BaCa2(CO3)2F2 [Cmcm], O vacancy, site 16h at 0.2 0.16 0.13 by DFT-HSE06 -> E(+2/+1) - E_VBM 1.96 eV, E_CBM - E(+2/+1) 4.82 eV, E(+1/0) - E_VBM 2.68 eV, E_CBM - E(+1/0) 4.09 eV
RbBaScSi3O9 [P21/c], Ba vacancy by r²SCAN with HSE06 band edges (remark: further charges may be stable) -> E(-1/-2) - E_VBM 2.04 eV, E_CBM - E(-1/-2) 4.46 eV
orthorhombic CaZrO3 [Pnma], Fe on Zr's site by r²SCAN with HSE06 band edges -> E(+2/+1) - E_VBM 0.72 eV, E_CBM - E(+2/+1) 4.92 eV, E(+1/0) - E_VBM 1.93 eV, E_CBM - E(+1/0) 3.71 eV, E(0/-1) - E_VBM 1.96 eV, E_CBM - E(0/-1) 3.68 eV
monoclinic ZrO₂ [P2₁/c, no. 14], complex formed by a magnesium atom occupying a zirconium lattice site and an aluminum atom occupying a zirconium lattice site by PBE0 (remark: the host may rearrange around Al_Zr–Mg_Zr(+2); the host may rearrange around Al_Zr–Mg_Zr(+1)) -> E(+2/+1) - E_VBM 0.73 eV
Sc4In2O9 [P-3c1], O vacancy, site 6f at 0.31 0 0.25 by DFT-HSE06 (remark: further charges may be stable) -> E(+2/+1) - E_VBM 3.17 eV, E_CBM - E(+2/+1) 2.26 eV, E(+1/0) - E_VBM 3.42 eV, E_CBM - E(+1/0) 2.01 eV, E(0/-2) - E_VBM 5.12 eV, E_CBM - E(0/-2) 0.31 eV
triclinic Ca₂ZrTiSi₂O₁₀ [P1̄, no. 2], fluorine atom occupying an oxygen lattice site, site 2i at 0.39 0.24 0.57 by DD-RSH-CAM (remark: further charges may be stable) -> E(+1/0) - E_VBM 4.62 eV, E_CBM - E(+1/0) 2.32 eV
melt-quenched amorphous O₆₆.₆₇Te₃₃.₃₃, chlorine atom occupying an oxygen site, mean over sites by DFT-HSE06 (remark: this method failed its lab check; a learned potential made the glass; the carrier often lies away from the defect) -> E(0/-1) - E_VBM 2.05 eV, E_CBM - E(0/-1) 1.87 eV, E(+1/-1) - E_VBM 2.40 eV, E_CBM - E(+1/-1) 1.53 eV
melt-quenched amorphous O₆₆.₆₇Ti₃₃.₃₃, niobium atom occupying a titanium site, mean over sites by DFT-r2SCAN (remark: the same calculation in HSE06 failed its lab check; a learned potential made the glass) -> E(+1/0) - E_VBM 2.88 eV, E(0/-1) - E_VBM 2.93 eV, E(+1/-1) - E_VBM 2.91 eV
monoclinic BiInTeS₂ [P2₁/m, no. 11], fluorine atom occupying a sulfur lattice site, site 2e at 0.9 0.25 0.57 by r²SCAN+rVV10 with HSE06 band edges -> E(+1/-1) - E_VBM 1.41 eV, E_CBM - E(+1/-1) 0.20 eV
MoS2 [P63/mmc], F on S's site by DD-RSH-CAM (remark: The perfect crystal gains by a distortion that a defect or a carrier set off in another calculation, so it is probably unstable at 0 K, and these numbers are for the undistorted form) -> E(+1/0) - E_VBM 0.62 eV, E_CBM - E(+1/0) 1.21 eV
BaCuSi2P3 [P21/m], Cu vacancy by r²SCAN with HSE06 band edges -> E(0/-1) - E_VBM 0.03 eV, E_CBM - E(0/-1) 1.10 eV
MgO, missing magnesium atom by DFT-r2SCAN -> E(+2/+1) - E_VBM -0.37 eV, E(+1/0) - E_VBM -0.09 eV, E(0/-1) - E_VBM 0.28 eV, E(-1/-2) - E_VBM 0.66 eV